DFT results

Compound, Space group, System, Method, Remark, Result
Ga3AlSb4, P-43m, Si on Ga's site, DD-RSH-CAM, -, transition level ε(0/+) measured from the VBM 1.09 eV; transition level ε(0/+) measured down from the CBM 0.01 eV
Sr3Fe2O8, C2/m, -, DFT-r2SCAN, -, distance between the nearest iron and oxygen atoms 1.69 Å; distance between the nearest strontium and oxygen atoms 2.42 Å
Ba2MgGe2O7, P-421m, holes, HSE06 + spin-orbit coupling, "The holes are so heavy that they may hop rather than move in bands, which the calculation assumes", thermopower S with 1e+18 carriers/cm³ at 300 K 790 μV/K; thermopower S with 1e+19 carriers/cm³ at 300 K 591 μV/K; thermopower S with 1e+20 carriers/cm³ at 300 K 393 μV/K; thermopower S with 1e+21 carriers/cm³ at 300 K 193 μV/K
TiCrMn2, P4/mmm, -, DFT-r2SCAN, -, atomic volume 14 A^3/atom